Computed values

K3AlZrBr10 [P1] was studied in HSE06, where its calculated energy gap equals 3.85 eV. Within DD-RSH-CAM with spin-orbit coupling, Na2GeP2S6 [P312] is found to have a calculated energy gap of 3.08 eV.